Simulation summary

When orthorhombic BaCl2 [Pnma] is calculated with r2SCAN+rVV10, the volume of the conventional unit cell (12 atoms) is 346.9 Å³ and the volume per atom is 28.91 Å³.
We ran rev-vdW-DF2 on W2S3Se [P3m1, trigonal] and found that its volume of the conventional unit cell (6 atoms) is 109.7 Å³.
When NaZrAsS [R3m] is calculated with HSE, the cell volume V (hexagonal axes) is 262.1 Å³ and the number of formula units Z is 3.
When Be4CdTe5 [I-4m2] is calculated with GGA-PBEsol, the unit-cell volume (Z = 2) is 483.4 Å³.
When TlLa3C [Pm-3m, cubic] is calculated with GGA-PBEsol, the unit-cell volume (5 atoms) is 137.5 Å³.
When Tl2CdSnTe4 [I-42m] is calculated with GGA-PBE, the cell volume (Z = 2) is 552.6 Å³.
When Re8WC [Pmn2_1, orthorhombic] is calculated with r²SCAN, the unit cell volume (Z = 2) is 277.8 Å³ and the volume per atom is 13.89 Å³.
When zinc-blende SiGe is calculated with WC, the unit cell volume is 173.2 Å³ and the number of atoms in the cell is 8.
When BaSrZnP2 [Cmc21] is calculated with GGA-PBEsol, the volume of the conventional unit cell (Z = 4) is 520.7 Å³.
When ScPd7Ge2 [I4/mmm] is calculated with GGA-PBEsol, the cell volume V (20 atoms) is 315.4 Å³.
We ran CHGNet 0.3.0 (machine-learned potential) on LaGa2 [P6/mmm] and found that its unit cell volume (3 atoms) is 71.27 Å³.
We ran r²SCAN on Al4GaInP6 [P3m1, trigonal] and found that its conventional cell volume is 255.8 Å³ and its number of atoms in the cell is 12.
When In4P3Sb [Amm2] is calculated with PET-MAD-S 1.6+D3(BJ) (machine-learned potential), the unit cell volume is 439.2 Å³ and the number of atoms in the cell is 16.
We ran r²SCAN on AlGaRh4Fe2 [P4/mmm, tetragonal] and found that its unit-cell volume is 107.0 Å³ and its number of atoms in the cell is 8.
We ran SevenNet-l3i5 (machine-learned potential) on CoMn3Y2Si4 [P-4m2, tetragonal] and found that its cell volume (10 atoms) is 155.3 Å³ and its volume per atom is 15.53 Å³.
When cubic Cs3AlF6 [Fm-3m] is calculated with GGA-PBE, the unit-cell volume (40 atoms) is 838.0 Å³.
We ran r²SCAN on Cu6Ca2P5 [I4/mmm, tetragonal] and found that its volume of the conventional unit cell (Z = 2) is 388.4 Å³.
We ran r²SCAN on Au2PdHf [Pmmn, orthorhombic] and found that its unit cell volume is 137.8 Å³, its number of formula units Z is 2 and its volume per atom is 17.22 Å³.
We ran GGA-PBEsol on bismuth nickelate [R3m, rhombohedral] (remark: doubtful) and found that its cell volume (hexagonal axes) is 168.4 Å³ and its number of formula units Z is 3.
When PbLa2S4 [I-42d] is calculated with r2SCAN+rVV10, the conventional cell volume is 674.8 Å³ and the number of formula units Z is 4.
We ran MACE-MPA-0 (machine-learned potential) on Ga2In4P3As3 [Cm, monoclinic] and found that its unit cell volume (Z = 2) is 625.3 Å³.
When barium disilicide [P6/mmm, hexagonal] is calculated with PET-OMAD-S (machine-learned potential), the cell volume V is 73.22 Å³ and the number of atoms in the cell is 3.
When NiAs-type magnesium telluride [P6_3/mmc, hexagonal] is calculated with PET-OMat-S (machine-learned potential), the unit-cell volume (4 atoms) is 106.7 Å³.
We ran r²SCAN on ScZr3Hg4 [R-3m] and found that its conventional cell volume (hexagonal axes, 24 atoms) is 514.3 Å³.
When NiAs-type nickel bismuthide is calculated with r2SCAN+rVV10, the volume of the conventional unit cell (4 atoms) is 75.76 Å³.
We ran GGA-PBEsol on FePdOTe [P4/nmm, tetragonal] and found that its conventional cell volume (Z = 2) is 124.1 Å³.
We ran DFT-LDA on HgZnTe2 [P3m1] and found that its cell volume (4 atoms) is 121.0 Å³ and its volume per atom is 30.25 Å³.
We ran HISS on GaSc2N3 [P3m1, trigonal] and found that its cell volume (6 atoms) is 79.55 Å³.
We ran r²SCAN on SnGaPt2Sr [P2_1/m, monoclinic] and found that its unit cell volume is 217.0 Å³, its number of formula units Z is 2 and its volume per atom is 21.70 Å³.
When GaIn2AuO5 [P-6m2, hexagonal] is calculated with r²SCAN, the unit-cell volume is 116.5 Å³ and the number of formula units Z is 1.
When IrRhGe2 [Pmn2_1, orthorhombic] is calculated with DFT-LDA, the volume of the conventional unit cell (Z = 2) is 118.9 Å³ and the volume per atom is 14.86 Å³.
When MoSi3C4 [P3m1, trigonal] is calculated with GGA-PBEsol, the unit-cell volume is 87.21 Å³ and the number of atoms in the cell is 8.